compound, space group, system, method, remark, result
Sn5Rh3Sr2, Ibam, -, r²SCAN, -, partial DOS of Sr 4d states at EF per eV and Sr atom 0.43; partial DOS of Rh 4d states at EF per eV and Rh atom 0.77; partial DOS of Sn 5s states at EF per eV and Sn atom 0.047; partial DOS of Sn 5p states at EF per eV and Sn atom 0.44
PdIrSb, P21/m, -, r²SCAN, -, imaginary dielectric function ε2 (interband only) at 0.5 eV 39; imaginary dielectric function ε2 (interband only) at 0.75 eV 30; imaginary dielectric function ε2 (interband only) at 1 eV 18; imaginary dielectric function ε2 (interband only) at 1.25 eV 19; imaginary dielectric function ε2 (interband only) at 1.5 eV 25; imaginary dielectric function ε2 (interband only) at 2 eV 26
NiPt2, I4/mmm, "(1 0 0) surface, 6.8 Å film", PBEsol+DMFT, -, highest long-lived on-site d-electron moment in the paramagnetic (PM) phase 0.799 μ_B; maximum instantaneous local moment of a d shell 1.075 μ_B
RuGa3, P42/mnm, "C on Ga's site, site 4c at 0 0.5 0", HSE06, further charges may be stable, ε(1+/0) − Ev 0.80 eV; Ec − ε(1+/0) 0.00 eV
Cd5GeBr12, C2/m, -, r2SCAN+rVV10, -, average Bader volume per Cd atom 16.9 Å^3; average Bader volume per Ge atom 17.5 Å^3; average Bader volume per Br atom 34.6 Å^3
FeMnB2, P21/m, -, r²SCAN, -, 46 component of the elastic stiffness tensor in Voigt notation -2.8 GPa
KTi2Cl6, C2/m, -, HSE06, -, theoretical Eg (direct) 0.98 eV
TaHf2S3Se3, P3m1, "neutral Se monovacancy (V_Se) (site 3 of 3), 36-atom cell, from the pure elements", r2SCAN+D3(BJ), -, defect formation energy 3.9 eV
ReAc2O5, I4/m, -, r2SCAN shifted to the HSE06 gap, -, "theoretical blueshift of the absorption onset from the bandgap 0.05 eV; threshold energy for direct absorption of 10 per micrometer 3.95 eV; linear absorption coefficient (direct transitions, 589 nm) 0.00 per μm; theoretical maximum power conversion efficiency of a 0.5 μm thick solar cell from direct absorption 13.7 %"
cadmium diarsenide (CdAs2), P41212, -, r2SCAN+rVV10, -, 11 component of the elastic stiffness tensor in Voigt notation 73.0 GPa; 12 component of the elastic stiffness tensor in Voigt notation 41.7 GPa; 13 component of the elastic stiffness tensor in Voigt notation 40.3 GPa; 33 component of the elastic stiffness tensor in Voigt notation 84.3 GPa; 44 component of the elastic stiffness tensor in Voigt notation 22.4 GPa; 66 component of the elastic stiffness tensor in Voigt notation 31.4 GPa
delafossite CuRhO2, R-3m, (01-12) surface, the study of adsorption in HSE06 (starting from r2SCAN's structures), -, adsorption energy E_ads of CO calculated with the HSE06 hybrid functional -1.67 eV; adsorption energy E_ads of H2O calculated with the HSE06 hybrid functional -1.03 eV; ΔEad(CO) − ΔEad(H2O) from hybrid DFT (HSE06) -0.64 eV
Ir2RhHf4, R-3m, -, r²SCAN, -, reflectivity at 450 nm 36 %; reflectivity at 550 nm 46 %; reflectivity at 633 nm 51 %; reflectivity at 650 nm 53 %